{"compound": "Ti2Mn3PtC", "space_group": "P4/mmm", "method": "r²SCAN", "RMS Fermi velocity v_F,rms [10⁵ m/s]": 3.49, "squared plasma energy (ħω_p)² of the majority spin channel less that of the minority channel [eV²]": -0.3}
{"compound": "Hf₂ZrCN₂", "space_group": "P3m1, no. 156", "method": "PET-OMat-S (machine-learned potential)", "remark": "without LO-TO splitting", "highest-frequency Γ mode without LO–TO splitting [cm⁻¹]": 598}
{"compound": "CsN2", "space_group": "I4/mmm", "system": "on the lattice of CsO2", "method": "revPBE", "computed energy gap [eV]": 0.00}
{"compound": "TlBiMo2O8", "space_group": "Pccm", "method": "r²SCAN", "CBM effective mass [m_e]": 0.84}
{"compound": "Ba(OH)Cl·2H₂O", "space_group": "P4/nmm, no. 129", "method": "r2SCAN+rVV10", "density [g/cm3]": 3.30, "energy above the lowest-energy combination of other phases [meV/atom]": -15, "cohesive energy E_c [eV atom⁻¹]": 4.00}
{"compound": "La₃Ge₃Cl₂", "space_group": "C2/m, no. 12", "method": "r2SCAN+rVV10", "ΔE_f [eV atom⁻¹]": -1.62}
{"compound": "GaAs grown in a hydrogen ambient (10^−3 bar, 900 °C, anion share 0.6) with Zn at a doping level of 10^19.91 cm⁻³ and given a post-growth anneal at 350 °C", "method": "HSE (33% exact exchange) with Kumagai-Oba correction", "acceptor depth [eV]": 0.0236}
{"compound": "NaGeP", "space_group": "R3m", "method": "PBE", "largest principal effective mass of holes [m_e]": 2.52, "valence-band DOS effective mass [m_e]": 3.49, "energy separation to the next band at the valence band maximum [eV]": 1.60, "smallest separation ΔE_min to the next band for near-edge hole states [eV]": 0.54, "N_v*K* (holes)": 21.5}